{"compound": "Mg3Ti3O2N4", "space_group": "P-3m1", "method": "r2SCAN", "calculated band-gap energy [eV]": 0.0}
{"compound": "rubidium calcium cerium selenide (Rb3CaCe3Se8)", "space_group": "R-3m", "method": "r2SCAN+rVV10", "calculated band-gap energy [eV]": 0.0}
{"compound": "C16H20CoO10", "space_group": "P-1", "method": "HSE06", "calculated band-gap energy [eV]": 3.6}
{"compound": "TlCeAlS4", "space_group": "P21/m", "method": "HSE06", "calculated band-gap energy [eV]": 1.4}
{"compound": "beta-SrCN2", "space_group": "R-3m", "system": "on the r2SCAN structure", "method": "PBEsol-1/2", "calculated band-gap energy [eV]": 6.0}
{"compound": "V-W-Ir compound VW4Ir5", "space_group": "P4/mmm", "method": "r2SCAN", "calculated band-gap energy [eV]": 0.0}
{"compound": "copper neptunium oxide (Cu2NpO4)", "space_group": "C2/m", "method": "HSE06", "calculated band-gap energy [eV]": 0.0}
{"compound": "Hg4SSeTe2", "space_group": "P3m1", "system": "cell parameters taken from Cd4SSeTe2", "method": "OFR2", "calculated band-gap energy [eV]": 0.0}